Simulation summary

compound	symmetry	functional	result
Ni3O2(BO3)	P2/m, monoclinic	hybrid DFT (HSE06)	calculated spin-resolved band gap (one channel) 3.77 eV
cadmium indium tin arsenide CdIn2SnAs4	I-42m, tetragonal	hybrid DFT (HSE06)	calculated minimum vertical gap between the valence and conduction bands 0.34 eV; calculated E_g (with SOC) 0.24 eV